Simulation summary

With r2SCAN+U, we obtain for MnTi2O5 in C2/c a highest phonon frequency of 844 cm-1, a highest longitudinal phonon frequency at gamma of 836 cm-1, a mean phonon frequency of 367 cm-1, a Debye temperature of the mean phonon frequency of 705 K, a widest phonon gap of 0 cm-1 and a zero point energy of 68.3 meV/atom.

Calculations on A-type Pm2O3 with DFT (r2SCAN) yield a highest phonon frequency of 599 cm-1, a highest longitudinal phonon frequency at gamma of 599 cm-1, a mean phonon frequency of 286 cm-1, a Debye temperature of the mean phonon frequency of 548 K, a widest phonon gap of 0 cm-1 and a zero point energy of 53.1 meV/atom.

Calculations on Ba3EuTa2O9 in P-3m1, trigonal with DFT (r2SCAN) (remark: has imaginary modes; may be too low, without LO-TO splitting) yield a highest phonon frequency of 803 cm-1.

With r2SCAN+rVV10, we obtain for hexagonal Rb3Bi in P63/mmc (remark: may be too low, without LO-TO splitting) a highest phonon frequency of 92 cm-1.